Simulation summary

According to LAK, RhAuCu4 [F-43m] has a volume of the unit cell (24 atoms) of 327.9 Å³.
According to r2SCAN+D3(BJ), Sb₃GaSe₂S₂Te₂ [Cm] has a volume of the unit cell of 552.3 Å³ and a number of formula units Z of 2.